Calculated properties

- rhombohedral Cd2Zn3S3Se2 (space group R3m): Stillinger-Weber (force field) cell volume V (hexagonal axes) 690.4 Å³, number of atoms in the cell 30, volume per atom 23.01 Å³
- Zn2SeTe (space group P3m1): GGA-PBEsol cell volume V 100.7 Å³, number of formula units Z 1
- BiRhI6 (space group C2): HSE06+D3(BJ) cell volume V 574.6 Å³, number of formula units Z 2
- orthorhombic MnHfO3 (space group Pnma): r²SCAN cell volume V 233.0 Å³, number of formula units Z 4
- AlGa3Te6 (space group P1): r²SCAN cell volume V 324.2 Å³, number of formula units Z 1, volume per atom 32.42 Å³
- AgLiH2O2 (space group Pm): GGA-PBEsol cell volume V (Z = 1) 60.98 Å³
- Ba6Ni2S7O (space group C2): GGA-PBEsol cell volume V 838.7 Å³, number of atoms in the cell 32
- BC8 Si: r²SCAN cell volume V 293.8 Å³, number of atoms in the cell 16, volume per atom 18.36 Å³
- tetragonal Ta2Co2AlSb (space group I-42d): SevenNet-0 (machine-learned potential) cell volume V (24 atoms) 403.4 Å³
- monoclinic CsBa2ReO6 (space group P21/c): r²SCAN cell volume V 364.4 Å³, number of formula units Z 2
- NaSbP2Se6 (space group P21): r2SCAN+rVV10 cell volume V (20 atoms) 510.6 Å³
- tetragonal ScIr4Sn6 (space group I-42m): r²SCAN cell volume V (Z = 2) 464.2 Å³, volume per atom 21.10 Å³
- CoNiIn2 (space group P4/mmm): LDA cell volume V 57.47 Å³, number of atoms in the cell 4, volume per atom 14.37 Å³
- TlBiSe2 (space group R-3m): HSEsol cell volume V (hexagonal axes) 347.5 Å³, number of atoms in the cell 12
- trigonal CuInXeBr4 (space group P-3): r2SCAN+rVV10 cell volume V (42 atoms) 1309 Å³
- orthorhombic BaPbAl4O8 (space group Imm2): r²SCAN cell volume V (28 atoms) 392.8 Å³, volume per atom 14.03 Å³
- Ti3Co2IrAl6 (space group Cmmm): MS0 cell volume V 338.7 Å³, number of atoms in the cell 24
- hexagonal ZrNiPd2 (space group P63/mmc): r²SCAN cell volume V 360.5 Å³, number of formula units Z 6
- rhombohedral SnPb4S4Se (space group R3m): rev-vdW-DF2 cell volume V (hexagonal axes) 799.9 Å³, number of formula units Z 3
- trigonal CdZn2Se2Te (space group P3m1): SevenNet-l3i5 (machine-learned potential) cell volume V (12 atoms) 331.3 Å³
- orthorhombic Sc3InN4 (space group Pmmn): r²SCAN cell volume V (16 atoms) 187.1 Å³
- wurtzite BeO (space group P63mc): GGA-PBEsol cell volume V 27.55 Å³, number of formula units Z 2
- Au4ZnGe2 (space group P4/mmm): GGA-PBEsol cell volume V (Z = 1) 124.1 Å³, volume per atom 17.73 Å³
- monoclinic HfTiN2 (space group C2/m): GGA-PBE cell volume V (16 atoms) 172.2 Å³